- Zn7S2Se5 in R3m: Stillinger-Weber (force field) unit cell volume (hexagonal axes, Z = 3) 920.5 Å³
- As1 Ni4 P3 Yb2 in Amm2, orthorhombic: MACE-MPA-0 (machine-learned potential) unit cell volume (20 atoms) 291.6 Å³, volume per atom 14.58 Å³
- α-Ge₃N₄: GGA-PBEsol unit cell volume (Z = 4) 349.1 Å³
- Cu3 O4 in P2₁/c, monoclinic: r2SCAN+U unit cell volume (14 atoms) 140.7 Å³, volume per atom 10.05 Å³
- Hf2 Nb1 Si2 Ta1 in Immm, orthorhombic: r2SCAN meta-GGA unit cell volume 212.8 Å³, number of atoms in the cell 12
- ordered NbTe₁.₅Se₀.₅ in P6̄m2, hexagonal: r2SCAN+rVV10 unit cell volume 316.6 Å³, number of atoms in the cell 12
- C₄H₆N₆O₃ in C2/c, monoclinic: r2SCAN+D3(BJ)-ATM unit cell volume (Z = 4) 719.9 Å³
- As4 Sn3 in Fd3̄m, cubic: GGA-PBE unit cell volume 1572 Å³, number of atoms in the cell 56
- Lu2MgTiO6 in Pmc21: r2SCANh unit cell volume (60 atoms) 726.6 Å³
- Co1 Ru2 in P6₃/mmc, hexagonal: GGA-PBEsol unit cell volume (Z = 2) 74.65 Å³
- Hf3 Sc1 Ta2 in P6̄2m, hexagonal: r2SCAN meta-GGA unit cell volume (6 atoms) 126.1 Å³
- Mo2 O8 Rb1 Tl1 in P3̄m1, trigonal: r2SCAN meta-GGA unit cell volume 233.6 Å³, number of formula units Z 1
- Al3 Au1 Cu2 in P4/mmm, tetragonal: r2SCAN meta-GGA unit cell volume (6 atoms) 85.02 Å³, volume per atom 14.17 Å³
- Co5Pt2Ga in Amm2: r2SCAN meta-GGA unit cell volume 200.0 Å³, number of formula units Z 2, volume per atom 12.50 Å³
- Mo5 Nb6 Ti1 in Immm, orthorhombic: GGA-PBEsol unit cell volume 392.3 Å³, number of formula units Z 2, volume per atom 16.34 Å³
- Ba3LaPb2 in Immm: GGA-PBEsol (remark: doubtful) unit cell volume (12 atoms) 495.0 Å³